Simulation summary

Hf<sub>3</sub>O in P-31m
functional: r2SCAN
ρ(300 K) for 8 nm × 8 nm wire from r2SCAN: 35.6 μΩ-cm